Simulation summary

Crystal & Space group & System & Theory & Remark & Result \\
\hline
C$_4$H$_7$BrINS$_2$ & #9 & - & r²SCAN+rVV10 & - & absolute value of the nuclear quadrupole coupling constant of iodine 2500 MHz; highest ν$_{NQR}$(I) 750 MHz; V$_{zz}$ at the Br nucleus 40.8 ×10²¹ V/m²; EFG asymmetry parameter η at the Br site 0.07; absolute value of the nuclear quadrupole coupling constant of bromine 305 MHz; highest ν$_{NQR}$(Br) 153 MHz \\
Ba2CuGa5 & Cmcm & - & r²SCAN & - & V$_{zz}$ at the Cu nucleus 8.26 ×10²¹ V/m²; EFG asymmetry parameter η at the Cu site 0.58; absolute value of the nuclear quadrupole coupling constant of copper 44.0 MHz; highest ν$_{NQR}$(Cu) 23.2 MHz \\
Ti$_4$Pd$_5$Al & #47 & - & r²SCAN & - & NN Ti–Pd separation 2.73 Å; NN Pd–Al separation 2.74 Å \\
NbV2S6 & C2/m & - & r²SCAN+rVV10 & - & local magnetic moment on Nb 0.09 Bohr magnetons; local magnetic moment on V 1.17 Bohr magnetons \\
BaTe$_2$ & #140 & - & r²SCAN with spin–orbit coupling & The undoped crystal's own electrons and holes change the coefficient by 10 μV/K or more up to 10¹⁸ per cm³ at 600 K and up to 10¹⁹ at 900 K, and the second set's often at heavier doping and lower temperature too. Those values hang on the gap, and on giving electrons and holes the same relaxation time. r2SCAN usually makes a gap too narrow. HSE06 gives these bands a gap of 1.06 eV & intrinsic σ/τ at 600 K 0.010 ×10¹⁸ per Ω m s; intrinsic σ/τ at 900 K 0.18 ×10¹⁸ per Ω m s \\
Ag2Au9In & C2/m & - & r²SCAN & - & B$_0$ 137 GPa \\
Ca2SbS & R-3m & - & r²SCAN+rVV10 & elastically unstable & C$_{11}$ 58.6 GPa; C$_{12}$ 51.2 GPa; C$_{13}$ 32.9 GPa; C$_{33}$ 108 GPa; C$_{44}$ 41.4 GPa; C$_{14}$ 18.6 GPa \\
Mn2PuO6 & Pnnm & - & r²SCAN+U & - & V/N 12.3 Å^3/atom \\
Pt$_3$Ge$_2$(100) (Pnma)/YZn(110) (Pm-3m) interface & - & - & r²SCAN+rVV10 & - & work of separation 3.61 J m⁻²; shortest nearest-neighbor distance across the interface 2.48 Å; contact potential difference 1.30 eV \\
Ni$_2$GaS$_3$ & #9 & (010) surface, d$_{slab}$ = 10.8 Å & r²SCAN & - & mean nearest-neighbor separation 2.200 Å; slab thickness between the outermost nuclei 9.439 Å; closest atom–atom distance 2.144 Å \\
C8H12O4 & P-1 & - & rVV10 & - & calculated E$_g$ (direct) 3.178 eV \\
NaMn(CO$_3$)$_2$ & #2 & - & r²SCAN+U & - & density-of-states mass of conduction electrons 19 m₀; electron effective density of states (Nc) at 300 K 2.1e+21 per cm³; ΔE to next CB (same spin) 2.06 eV; valence-band hole effective mass 24 m₀; density-of-states mass m$_d$* for holes 21 m₀; effective density of states at the valence band edge at 300 K 2.4e+21 per cm³ \\
Ca$_2$RhCuGa & #44 & - & PET-OMat-S (machine-learned potential) & - & min. optical phonon freq. at Γ (imag. as negative) 105.3 cm⁻¹ \\
Ta$_3$Ru & #223 & - & r²SCAN-L & - & density of states within about 0.4 eV of the Fermi energy 0.626 states/eV per atom \\
Ca$_5$MgGe$_2$O$_2$ & #44 & - & HISS & - & electron effective mass 0.11 m₀ \\
Th$_2$S$_5$ & #60 & vacancy on the thorium sublattice (V$_{Th}$), in the growth regime where the defect forms most readily & r²SCAN with HSE06 band edges & further charges may be stable & E$_f$(q = -2, E$_F$ = E$_{VBM}$) 4.25 eV; E$_f$(q = -4, E$_F$ = E$_{VBM}$) 5.97 eV \\